DFT results

According to r2SCAN, Te2O5 in P21 (at 600 K) has a cubic forces at classical thermal displacements percent of harmonic of 19, a four phonon percent of heat carrying phonons scattering of 16 and a tunnelling percent of conductivity of 12. According to r2SCAN, TiTa5W5B2 in Amm2 has a bulk modulus of 261 GPa. At the r2SCAN+rVV10 level, CsAm2Cl8 in #12 shows a field gradient Vzz (Cs) of 1.62 ×10²¹ V/m², a field gradient's asymmetry (Cs) of 0.65, a quadrupole coupling size (Cs) of 0.134 MHz and a highest NQR line (Cs) of 0.027 MHz. According to r2SCAN, the (010) surface of ZnVSF5 in P-1 (ending in half a plane of V over 3 F) has a moment within spheres of topmost atoms (V) of 1.24 μB. According to r2SCAN, EuYSi4N7 in P63mc has a hole mass (in the ab plane) of 13 m_e and a hole mass (along c) of 24 m_e. According to r2SCAN+U, alpha-sodium ferrite (at 600 K) has a frequency below which heat is carried (50%) of 122 cm-1 and a frequency below which heat is carried (90%) of 265 cm-1. At the r2SCAN level, CuPt-ordered GaAs0.5P0.5 in #160 shows a powder d of 55.1 pm/V, a largest d with pump and harmonic polarised alike of 75.5 pm/V and a Miller ratio of 0.068 pm/V. At the r2SCAN with HSE06 band edges level, Ni on Zn's site in CaZn3O4 in Cm (site 2a at 0.24 0 0.89) (remark: further charges may be stable) shows a transition level above valence band (+1/0) of 1.60 eV and a transition level below conduction band (+1/0) of 1.42 eV. At the r2SCAN+rVV10 level, NiPtTe3 in #166 shows a width of hyperbolic range of 0.00 eV and a mean interband ε2 from 800 to 2500 nm of 43. According to r2SCAN, the (011) face of HfZr2NiIr2Ga3 in #38 (Ga-terminated, with ZrNiGa, Ga, Ir and Hf beneath) has a work function of 4.29 eV. According to HISS, MnSn in #191 has a magnetic moment of 2.07 μB per atom. According to MACE-MPA-0 (machine-learned potential), BaCuBiS3 in #11 has a volume of 26.0 Å³ per atom. According to r2SCAN+rVV10, Sb2Po2Se in #166 has an electrons per atom (filled shells, Sb 5s) of 1.9, a band centre from the Fermi level (filled shells, Sb 5s) of -8.92 eV, an electrons per atom (filled shells, Sb 5p) of 2.7, a band centre from the Fermi level (filled shells, Sb 5p) of -3.78 eV, an electrons per atom (filled shells, Po 6p) of 4.1 and a band centre from the Fermi level (filled shells, Po 6p) of -2.75 eV. At the r2SCAN+U level, KMnNpO6 in P312 shows a nearest neighbours (Mn–O) of 1.90 Å, a nearest neighbours (Np–O) of 2.01 Å and a nearest neighbours (K–O) of 2.74 Å. According to WC, ordered In0.6Al0.4As0.4Sb0.6 in #44 (remark: doubtful: it includes the strain energy of another functional's geometry) has a formation energy of -0.14 eV per atom. According to r2SCAN, Cr5Ge3 in I4/mcm has an elastic constant (C11) of 174 GPa, an elastic constant (C12) of 46.6 GPa, an elastic constant (C13) of 38.8 GPa, an elastic constant (C33) of 150 GPa, an elastic constant (C44) of 43.7 GPa and an elastic constant (C66) of 58.3 GPa.